Computed values

| Compound | Symmetry | Case | experiment | Theory | Remark | Formation energy from the elements [eV atom⁻¹] |
|---|---|---|---|---|---|---|
| Bi2ZrTi3P2 | P-6m2 | P3m1 ordered phase, 23% dissimilar pairs | - | PET-OMat-S (machine-learned potential) | doubtful: a label or description may not fit the structure that was computed | -0.79 |
| Sn2CdAs2 | C2 | - | - | r2SCAN+rVV10 | - | -0.13 |
| BaPd6Ge4 | P-6m2 | - | - | r2SCAN meta-GGA | - | -0.58 |
| CsCl-type magnesium oxide | - | - | MgO (Fm-3m): formation enthalpy = -601.6 kJ/mol (298 K, microcrystal) | r2SCAN0 | - | -2.18 |
| Ag2Y2Sr3O5Se2 | I4/mmm | - | - | DFT (PBEsol) | - | -2.35 |
| C9H3Cl2NO2S | C2/c | - | - | r2SCAN+D4 | - | -0.14 |
| BaY2F8 (BYF) | C2/m | - | - | r2SCAN meta-GGA | - | -4.43 |
| Ca2OS | I-42d | - | - | r2SCAN meta-GGA | - | -2.61 |